Task: estimate the r2SCAN result for Sr<sub>2</sub>TiSiO<sub>6</sub> in P2<sub>1</sub>2<sub>1</sub>2<sub>1</sub>.
Answer: mean atomic volume 14 A^3/atom

Q: What does PET-OMat-S (machine-learned potential) give for InAlB2As4 in Pmm2?
A: The lowest q = 0 optical phonon frequency ν<sub>opt</sub> (minus sign if imaginary) is 67.87 cm-1, the directionally averaged lattice thermal conductivity κ<sub>L</sub> at 300 K is 16.44 W m-1 K-1 and the average κ<sub>L</sub> at 300 K (isotopically pure) is 16.70 W m-1 K-1.

Q: What does PBEsol give for Sc<sub>3</sub>Y<sub>2</sub>Ga<sub>2</sub>N<sub>7</sub> in R3m?
A: The mean atomic volume is 12 A^3/atom.

Task: estimate the r2SCAN+rVV10 result for Tl2MgCl3F in Immm.
Answer: Tl 6s orbital occupancy per atom 1.9, VBM-referenced center of mass of the occupied Tl 6s partial DOS -3.25 eV, Tl 6p orbital occupancy per atom 0.6, VBM-referenced center of mass of the occupied Tl 6p partial DOS -2.86 eV, Cl 3p orbital occupancy per atom 5.5 and VBM-referenced center of mass of the occupied Cl 3p partial DOS -2.26 eV